Calculated properties

According to r²SCAN+U, MgMn4O8 in Pc has a unit cell volume of 286.5 Å³ and a number of atoms in the cell of 26.
According to r²SCAN, CuNiGe4 in R-3m has a unit cell volume (hexagonal axes) of 289.2 Å³ and a number of formula units Z of 3.
According to PBEsol, In5GaAs2PSb3 in Pm has a volume of the unit cell of 358.3 Å³, a number of atoms in the cell of 12 and a volume per atom of 29.86 Å³.
At the rev-vdW-DF2 level, Se2SnZn in P63mc shows a unit cell volume (8 atoms) of 223.7 Å³.
According to r²SCAN, La3RuSi2 in Pnma has a conventional cell volume of 624.2 Å³ and a number of atoms in the cell of 24.
According to r²SCAN+D3(BJ), Se2Si in P63/mmc (remark: doubtful: it relaxed to a cell whose proportions differ from the given one's by over 8%) has a unit cell volume of 126.1 Å³, a number of atoms in the cell of 6 and a volume per atom of 21.02 Å³.
At the r²SCAN level, Co3GaY2 in R-3m shows a volume of the conventional unit cell (hexagonal axes) of 299.7 Å³ and a number of formula units Z of 3.
At the revPBE level, corundum-type Ti2O3 in R-3c shows a cell volume V (hexagonal axes, Z = 6) of 321.0 Å³.
At the r²SCAN level, BiO3Ru in R3c shows a volume of the conventional unit cell (hexagonal axes) of 363.0 Å³ and a number of formula units Z of 6.
According to r²SCAN, Ag4La in I4/mmm has a unit-cell volume (Z = 2) of 218.7 Å³.
At the PBEsol level, Ge2Ni5Ru2Si2 in P3m1 shows a cell volume V (11 atoms) of 137.5 Å³ and a volume per atom of 12.50 Å³.
At the r²SCAN+U level, CoO6SrTi2 in Pmn21 shows a conventional cell volume (Z = 4) of 440.4 Å³.